Within r2SCAN meta-GGA, rubidium metaphosphate (Cmcm) is found to have a cell volume (20 atoms) of 374.8 Å³.
Within SOGGA11, Pb2Zn4SSe5 (P3m1) is found to have a cell volume of 340.2 Å³ and a number of atoms in the cell of 12.
Cd3 S1 Se1 Te1 (C222_1) was studied in SevenNet-l3i5+D3(BJ) (machine-learned potential), where its cell volume (24 atoms) equals 703.7 Å³.
LiTiSi2O6 clinopyroxene (C2/c) was studied in r2SCAN meta-GGA, where its cell volume equals 425.2 Å³, its number of formula units Z equals 4 and its volume per atom equals 10.63 Å³.
Within r2SCAN meta-GGA, Ga2 H1 Mg2 (Amm2) is found to have a cell volume of 162.9 Å³ and a number of atoms in the cell of 10.
B1 Fe1 H1 O9 P2 Rb1 (P2_1/c) was studied in r2SCAN+U, where its cell volume equals 747.6 Å³, its number of formula units Z equals 4 and its volume per atom equals 12.46 Å³.
Within r2SCAN meta-GGA, Al2 Lu1 Si2 (P-3m1) is found to have a cell volume (5 atoms) of 96.00 Å³ and a volume per atom of 19.20 Å³.
Within r2SCAN meta-GGA, Al5 Cu1 (C2/m) is found to have a cell volume of 181.3 Å³ and a number of atoms in the cell of 12.